DFT results

* NaHF2 [Pnnm, no. 58], (001) face, outermost layer NaHF2, subsurface NaHF2: DFT-r2SCAN E_surf 0.4 J/m^2
* Pd2Se [Pnma, no. 62], (111) face: DFT-r2SCAN E_surf 0.5 J/m^2
* BaHg2(AsO4)2 [P-1, no. 2], (001) face: DFT-r2SCAN E_surf 0.3 J/m^2
* CsCu2Br3 [Cmcm, no. 63], (010) face, outermost layer half a plane of Cu, subsurface 2 Br: r2SCAN+rVV10 E_surf 0.4 J/m^2